A Se-on-W antisite in ordered W0.5Mo0.5Se2 (P-6m2) was studied in r2SCAN+rVV10 with HSE06 band edges (remark: further charges may be stable), where its unpaired electron count at charge 0 equals 0.00 and its unpaired electron count at charge -1 equals 1.
As on S's site in Cu3AsS4 (I-42m) was studied in r2SCAN with HSE06 band edges (remark: further charges may be stable), where its unpaired electron count at charge 0 equals 1.
Within r2SCAN with HSE06 band edges, Sn vacancy in Ta2RuPtSn2 (I-42d) (remark: further charges may be stable) is found to have an unpaired electron count at charge +2 of 0.00, an unpaired electron count at charge +1 of 1, an unpaired electron count at charge 0 of 0.00 and an unpaired electron count at charge -3 of 1.
Ti on Mg's site in BaMg3TiN4 (Cm) (site 2a at 0.65 0 0.83) was studied in r2SCAN with HSE06 band edges, where its unpaired electron count at charge +2 equals 0.00, its unpaired electron count at charge +1 equals 1 and its unpaired electron count at charge 0 equals 2.
Within r2SCAN+rVV10 with HSE06 band edges, a N dopant on a S site in Cd3SeS2 (Fdd2) (site 8a at 0 0 0.63) is found to have an unpaired electron count at charge +2 of 1, an unpaired electron count at charge +1 of 0.00, an unpaired electron count at charge 0 of 1 and an unpaired electron count at charge -1 of 0.00.
Within r2SCAN+rVV10 with HSE06 band edges, Cd vacancy in Mg2Cd2Te3Se (C2) (remark: further charges may be stable) is found to have an unpaired electron count at charge +2 of 0.00, an unpaired electron count at charge -1 of 1 and an unpaired electron count at charge -2 of 0.00.
Within r2SCAN with HSE06 band edges, a La interstitial in X1-lanthanum oxyorthosilicate is found to have an unpaired electron count at charge +3 of 0.00, an unpaired electron count at charge +2 of 1, an unpaired electron count at charge +1 of 2, an unpaired electron count at charge 0 of 1 and an unpaired electron count at charge -2 of 1.
Ge on Y's site in Y3CuGeSe7 (P63) was studied in r2SCAN with HSE06 band edges (remark: further charges may be stable), where its unpaired electron count at charge 0 equals 1 and its unpaired electron count at charge -1 equals 0.00.
Within r2SCAN with HSE06 band edges, a Mg dopant on an In site in ordered In0.25Ga1.75O3 (P-1) (remark: further charges may be stable) is found to have an unpaired electron count at charge 0 of 1 and an unpaired electron count at charge -1 of 0.00.
Within r2SCAN with HSE06 band edges, a Sn-on-Zn antisite in ZnSnAsP (I212121) (remark: further charges may be stable) is found to have an unpaired electron count at charge +2 of 0.00 and an unpaired electron count at charge +1 of 1.
Within r2SCAN with HSE06 band edges, a Bi-site vacancy in bismuth niobate (P-1) (site 2i at 0.22 0.17 0.13) (remark: further charges may be stable) is found to have an unpaired electron count at charge +2 of 1, an unpaired electron count at charge +1 of 2 and an unpaired electron count at charge -3 of 0.00.
A Li dopant on a Sr site in SrMg3TiN4 (I41/a) was studied in r2SCAN with HSE06 band edges (remark: further charges may be stable), where its unpaired electron count at charge 0 equals 1 and its unpaired electron count at charge -1 equals 0.00.